Q: What does r2SCAN give for Ga₂PN (space group P4̄m2, #115)?
A: The volume of the conventional unit cell (4 atoms) is 61.78 Å³ and the volume per atom is 15.45 Å³.

Task: estimate the r2SCAN result for LaNiIrAs₂ (space group P4/nmm, #129).
Answer: volume of the conventional unit cell (Z = 2) 175.7 Å³

Q: What does PBEsol give for SnGe3 (space group P3m1)?
A: The volume of the conventional unit cell is 205.7 Å³ and the number of formula units Z is 2.

Q: What does r2SCAN give for SrSc₃As₃ (space group R3m, #160)?
A: The volume of the conventional unit cell (hexagonal axes) is 509.9 Å³, the number of formula units Z is 3 and the volume per atom is 24.28 Å³.

Q: What does PBE+D3 give for β-silicon nitride?
A: The volume of the conventional unit cell is 147.6 Å³ and the number of formula units Z is 2.

Q: What does AM05 give for NbMoN₂ (space group P3̄m1, #164)?
A: The volume of the conventional unit cell is 40.48 Å³ and the number of formula units Z is 1.

Task: estimate the HSE12s result for Ca3SiO (space group Pm-3m).
Answer: volume of the conventional unit cell (Z = 1) 104.2 Å³ and volume per atom 20.83 Å³

Q: What does r2SCAN give for SrY₄S₅ (space group R3̄m, #166)?
A: The volume of the conventional unit cell (hexagonal axes, Z = 3) is 664.0 Å³.